Simulation summary

According to WC, Au2Sr2PAs [P-6m2, no. 187] has a cell volume V of 141.3 Å³ and a number of formula units Z of 1.
At the MACE-MPA-0+D3(BJ) (machine-learned potential) level, triclinic bismuth orthoniobate shows a volume of the unit cell (24 atoms) of 330.4 Å³.
According to DFT (PBEsol), FeRh2Sb [I4/mmm, no. 139] has a cell volume (Z = 2) of 116.0 Å³.
According to N12, Pd7Ta6 [R-3m, no. 166] has a unit cell volume (hexagonal axes) of 625.9 Å³ and a number of atoms in the cell of 39.
According to MACE-MPA-0+D3(BJ) (machine-learned potential), ScLiTe4 [P21/c, no. 14] has a unit cell volume (Z = 2) of 329.4 Å³ and a volume per atom of 27.45 Å³.
At the DFT-LDA level, Cu4Ni [I4/m, no. 87] shows a cell volume V of 106.0 Å³ and a number of formula units Z of 2.
At the MACE-MPA-0 (machine-learned potential) level, NbTaSr2N2O4 [I4, no. 79] shows a volume of the conventional unit cell of 272.5 Å³ and a number of formula units Z of 2.
At the DFT (r2SCAN) level, Rb4PI [R-3m, no. 166] shows a cell volume (hexagonal axes) of 908.1 Å³ and a number of formula units Z of 3.
At the DFT (PBEsol) level, SnV [I4/mmm, no. 139] shows a unit cell volume (Z = 4) of 148.9 Å³.
At the hybrid DFT (HSE06) level, LiNbO3-type zinc metagermanate [R3c, no. 161] shows a volume of the conventional unit cell (hexagonal axes, 30 atoms) of 284.8 Å³.
At the r2SCAN+SOC level, ScZrZnCd [I4/mmm] shows a unit-cell volume (Z = 4) of 321.1 Å³.
According to DFT (PBEsol), Cs4Au2HCl [P2/m] has a unit cell volume of 326.8 Å³, a number of atoms in the cell of 8 and a volume per atom of 40.85 Å³.
According to DFT (PBEsol), NbTaC2 [R-3m, no. 166] has a volume of the conventional unit cell (hexagonal axes) of 131.7 Å³ and a number of formula units Z of 3.
According to DFT (PBE), MoWN2 [P63/mmc, no. 194] has a conventional cell volume of 81.75 Å³, a number of formula units Z of 2 and a volume per atom of 10.22 Å³.
At the DFT (r2SCAN) level, ScGaO3 [R-3] shows a unit cell volume (hexagonal axes, Z = 6) of 319.2 Å³.
At the DFT (r2SCAN) level, CoGa2Se4 [I-4] shows a cell volume V of 334.7 Å³ and a number of atoms in the cell of 14.